Computed values

Calculations on C9H4FeN2O4 in P21/c with r2SCAN+rVV10 yield an elastic stiffness C11 of 58.9 GPa, an elastic stiffness C12 of 37.4 GPa, an elastic stiffness C13 of 49.9 GPa, an elastic stiffness C22 of 46.9 GPa, an elastic stiffness C23 of 29.2 GPa and an elastic stiffness C33 of 60.7 GPa. With r2SCAN+rVV10, we obtain for CBi in P2 a magnetic moment of 0.00 μ_B/atom. Calculations on Pb2BaF6 in Immm (at 5 GPa) with GGA-PBEsol yield a lowest zone-center optical phonon frequency (negative if imaginary) of 60.12 cm^-1, an average high-frequency dielectric constant of 3.116 and a polarization-averaged long-wavelength refractive index of 1.765. Calculations on lithium incorporated on the beryllium sublattice in SnBeAg2Se4 in I-42m (at the chemical potential limit most favorable to the defect) with r2SCAN+rVV10 with HSE06 band edges yield a charge-state 0 formation energy (E_F at the VB maximum) of 0.30 eV and a charge-state -1 formation energy (E_F at the VB maximum) of 0.43 eV. Calculations on In3W on a-Al2O3 with r²SCAN (remark: a learned potential made the glass; this method failed a lab check: effective work function on HfO₂) yield an EWF of 4.040 eV. With r²SCAN, we obtain for BaSb2B2O7 in R32 an rms atomic displacement of barium per Cartesian direction at 0 K of 0.041 Å, an rms atomic displacement of antimony per Cartesian direction at 0 K of 0.035 Å, an rms atomic displacement of boron per Cartesian direction at 0 K of 0.052 Å and an rms atomic displacement of oxygen per Cartesian direction at 0 K of 0.061 Å. Calculations on boron incorporated on the carbon sublattice in Ti2C in I41/amd (on 1 of 8 sublattice sites) with OFR2 yield a density of electronic states g(E) within roughly 0.4 eV on either side of the Fermi level of 0.568 states/eV per atom. Calculations on ordered Mg0.25Cd0.75Te in P-43m with GGA-PBEsol yield a lowest zone-center optical phonon frequency (negative if imaginary) of 29.56 cm^-1, a lattice thermal conductivity at 300 K, averaged over x, y and z of 4.768 W/mK and a lattice thermal conductivity (κ_xx + κ_yy + κ_zz)/3 at 300 K with one isotope per element of 4.840 W/mK. Experiment gives unstrained FeLaO3 (orthorhombic perovskite, Pnma) a saturation moment per atom of 0.0088 μB (single crystal, in a saturating field, weak ferromagnetic moment of canted antiferromagnet, bulk). With GGA-PBEsol, we obtain for rhombohedral FeLaO3 in R-3c (biaxially strained by +2.4% in the (0001) plane, cell otherwise fixed) a magnetic moment of 0.64 μ_B/atom. With r2SCAN + SOC, we obtain for AlNi14Nb in P4/mmm a magnetocrystalline anisotropy constant of 0.34 MJ/m³, an E_MCA of 0.094 meV per magnetic atom and a spin part of the magnetisation of 0.42 T. With r²SCAN, we obtain for OsTa2B2 in P4/mnc a density of states at the Fermi level of 0.38 per eV per atom. Calculations on Pt2NiMg8 in Immm with r²SCAN yield a ħω_p of 5.04 eV, a √⟨v_F²⟩ of 7.33 ×10⁵ m/s, a resistivity–mean free path product (ρλ) of 14.9 ×10⁻¹⁶ Ω m², a minimum plasma energy ħω_p of 3.64 eV, a maximum plasma energy ħω_p of 5.91 eV and a resistivity × MFP along the best axis of 11.6 ×10⁻¹⁶ Ω m².